DFT results

Within LDA, GeSb2SeTe3 (R3m) is found to have a volume of the unit cell (hexagonal axes) of 588.1 Å³ and a number of formula units Z of 3.

Hf6SnO13 (P-1) was studied in r²SCAN, where its volume of the unit cell equals 488.0 Å³ and its number of atoms in the cell equals 40.